Simulation summary

Task: estimate the r²SCAN result for Ti₂Rh₃Ir₃ (Pmmm, No. 47).
Answer: reflectance (450 nm) 67 %, reflectance (550 nm) 65 %, reflectance (633 nm) 62 % and reflectance (650 nm) 62 %

Q: What does r²SCAN give for Co₃CrN₄ (I-42m, No. 121)?
A: The width of hyperbolic range is 0.00 eV and the mean interband ε2 from 800 to 2500 nm is 48.

Task: estimate the r2SCAN shifted to the HSE06 gap result for PbScPuO6 (P-31c).
Answer: calculated onset above band gap 0.00 eV, onset of direct absorption at 10 per μm 2.56 eV, direct absorption at 589 nm 0.00 per μm and efficiency of an ideal solar cell 0.5 μm thick by direct absorption 14.6 %

Task: estimate the r2SCAN+U result for SrCaCu₂F₈ (I-4, No. 82).
Answer: energy above hull 75 meV/atom and density 4.15 g/cm³

Q: What does r²SCAN give for LaMg₆Ag (R-3m, No. 166)?
A: The permittivity at 633 nm (ε1) is -22 and the permittivity at 633 nm (ε2) is 28.

Q: What does PET-OMat-S (machine-learned potential) give for WNi₄ (R-3m, No. 166) (on the lattice of WPd4)?
A: The lowest optical phonon at the zone centre (negative if imaginary) is -28.88 cm⁻¹.

Task: estimate the r²SCAN result for Sr-celsian (strontium aluminosilicate) (C2/c, No. 15) (at 300 K).
Answer: lattice thermal conductivity 1.6 W/(m K), isotopically pure lattice thermal conductivity 1.6 W/(m K), lattice thermal conductivity in 100 nm grains 1.5 W/(m K), lattice thermal diffusivity 0.81 mm²/s, isochoric heat capacity 1.98 MJ/(m³ K) and heat capacity weighted anharmonic linewidth percent of frequency 3.5

Task: estimate the r²SCAN result for neutral V_{Y} in YSi₃ (I4/mmm, No. 139) (site 4d at 0 0.5 0.25, Y-rich).
Answer: unrelaxed formation energy 2.98 eV

Q: What does r2SCAN+rVV10 with HSE06 band edges give for P42/ncm AuI(001) on Pm-3m BaSnO3(110), fit 3?
A: The valence offset (film less substrate) is 2.31 eV and the conduction offset (film less substrate) is 1.83 eV.

Q: What does r²SCAN give for Ni₃Cu₄Zn₂ (C2/m, No. 12)?
A: The mean interband ε2 from 800 to 2500 nm is 25.

Q: What does r²SCAN give for SrThV₂O₈ (I-4m2, No. 119)?
A: The quadrupole coupling size (Th) is 563 MHz and the highest NQR line (Th) is 169 MHz.

Task: estimate the PBEsol result for GaInAsSb (P3m1, No. 156).
Answer: lowest optical phonon at the zone centre (negative if imaginary) 25.61 cm⁻¹

Q: What does r2SCAN with HSE06 band edges give for Yᵢ in Y₃Cu₃Sb₄ (I-43d, No. 220)?
A: The zero phonon line (hole capture at charge +2) is 0.41 eV, the relaxation energy (hole capture at charge +2) is 0.05 eV, the emission peak if radiative (hole capture at charge +2) is 0.36 eV and the emission width at 300 K (hole capture at charge +2) is 0.12 eV.

Q: What does r²SCAN give for AgMg₂InTe₄ (I-42m, No. 121)?
A: The rms displacement along one axis (Mg, 0 K) is 6.4 pm, the rms displacement along one axis (Mg, 300 K) is 14.3 pm, the rms displacement along one axis (Ag, 0 K) is 5.4 pm, the rms displacement along one axis (Ag, 300 K) is 17.7 pm, the rms displacement along one axis (In, 0 K) is 4.4 pm and the rms displacement along one axis (In, 300 K) is 13.1 pm.

Task: estimate the r2SCAN+rVV10 result for ordered WSe₀.₅S₁.₅ (Pm, No. 6).
Answer: formation energy -0.84 eV per atom

Q: What does r²SCAN give for Au₄ZnIn (P2₁/m, No. 11)?
A: The states at the Fermi level is 0.32 per eV per atom.

Q: What does r2SCAN+rVV10 give for WMoTe2S2 (P-6m2)?
A: The plasma frequency is 0.42 eV, the rms Fermi velocity is 1.73 ×10⁵ m/s, the resistivity times mean free path is 546 ×10⁻¹⁶ Ω m², the lowest plasma frequency is 0.01 eV, the highest plasma frequency is 0.51 eV and the resistivity times mean free path along best axis is 364 ×10⁻¹⁶ Ω m².

Q: What does r2SCAN+rVV10 give for a freestanding sheet of ThNAt (P4/nmm, No. 129) (3 layers)?
A: The electron effective mass is 0.54 electron masses.

Q: What does r2SCAN+rVV10 on a learned potential's paths give for Teᵢ migration in ordered Mg₀.₅Cd₀.₅Te (Pmc2₁, No. 26) (path: the easiest)?
A: The migration barrier is 0.27 eV.

Q: What does r²SCAN give for Cs₂Mo₃O₉(SeO₃) (P6₃, No. 173) (at 600 K)?
A: The frequency below which heat is carried in 100 nm grains (50%) is 68 cm-1 and the frequency below which heat is carried in 100 nm grains (90%) is 685 cm-1.

Task: estimate the r2SCAN+U and HSE06 result for LiFeSiO₄ (Pc, No. 7).
Answer: highest polar longitudinal frequency 1025 cm-1

Task: estimate the PBEsol result for Ga6Se3S2 (C2/m).
Answer: volume 19.3 Å³ per atom

Task: estimate the MS0 result for RhPtZnGa (Pmmm, No. 47).
Answer: density of states within about 0.2 eV of the Fermi level 0.252 states/eV per atom

Task: estimate the r²SCAN result for La₂RhIr₃Ga₄ (P-4m2, No. 115).
Answer: permittivity at 633 nm (ε1) 2.0 and permittivity at 633 nm (ε2) 20